DFT results

Formula; Space group; Theory; Result
monoclinic CoBaS₂; P2₁/m, monoclinic; r2SCAN; "electron DOS mass mde 3.6 m₀; CB effective density of states at 300 K 1.7e+20 cm^-3; energy difference from the first conduction band to the next with the same spin 0.10 eV; hole effective mass 2.7 m₀; density-of-states mass md* for holes 3.8 m₀; 300 K effective density of valence-band states NV 1.8e+20 cm^-3"
tetragonal SrCs₂H₂Cl₂; I4/mmm, tetragonal; r2SCAN+rVV10; "electron DOS mass mde 2.3 m₀; CB effective density of states at 300 K 8.6e+19 cm^-3; energy of the next conduction band above the lowest one 0.34 eV; hole effective mass 2.4 m₀; density-of-states mass md* for holes 13 m₀; 300 K effective density of valence-band states NV 1.1e+21 cm^-3"
MnGaF5; C2/c; r2SCAN+U; "electron DOS mass mde 0.51 m₀; CB effective density of states at 300 K 9.2e+18 cm^-3; energy difference from the first conduction band to the next with the same spin 2.06 eV; hole effective mass 9.4 m₀; density-of-states mass md* for holes 9.9 m₀; 300 K effective density of valence-band states NV 7.8e+20 cm^-3"
monoclinic Hf₂Li₅F₁₃; C2/m, monoclinic; r2SCAN; "electron DOS mass mde 7.0 m₀; CB effective density of states at 300 K 4.7e+20 cm^-3; energy of the next conduction band above the lowest one 0.02 eV; hole effective mass 4.2 m₀; density-of-states mass md* for holes 12 m₀; 300 K effective density of valence-band states NV 9.8e+20 cm^-3"